Computed values

Rh3InSnSe2 in R-3m
functional: r2SCAN meta-GGA
bulk modulus: 110 GPa

TmIr3B2 in P6/mmm
functional: r2SCAN meta-GGA
states at the Fermi level: 0.28 per eV per atom

elpasolite YNaRb₂F₆
functional: HSE06 hybrid DFT
calculated band gap: 8.84 eV

monoclinic ZrO₂ in P2₁/c, substitutional Ca impurity at the Zr site complexed with a substitutional Ge impurity at the Zr site
functional: r2SCAN meta-GGA
transition level above valence band (-2/-4): 3.46 eV

Mn₂Ca₂C₃ in C2/m
functional: r2SCAN meta-GGA
remark: metallic, and in good metals electrons carry most of the heat
bulk over shear modulus: 2.00
longitudinal sound speed: 6.44 km/s
transverse sound speed: 3.53 km/s
mean sound speed: 3.93 km/s
Debye temperature: 495 K
minimum lattice thermal conductivity: 1.3 W/(m K)

Pt₂RhMg in Cmmm
functional: r2SCAN meta-GGA
absorption of a small sphere in water (400 to 700 nm): 17 μm²/μm³
absorption of a small sphere in water (700 to 1350 nm): 2.8 μm²/μm³

Ge₂RhSe₂Te₂ in C2/m
functional: DFT-LDA
remark: doubtful: it includes the strain energy of another functional's geometry
formation energy: -0.25 eV/atom

CuCd₂Mg in Fmmm
functional: r2SCAN meta-GGA
density of states within about 0.4 eV of the Fermi level: 0.264 states/eV per atom